HSE06+D3 run on cubic boron monoarsenide [F4̄3m, no. 216] finished: magnetic moment = 0.0 μ_B/atom
PBEsol run on WVS₃Se [P3m1, no. 156], biaxial ε∥ = +0.5%, (0001) plane finished: magnetic moment = 0.1 μ_B/atom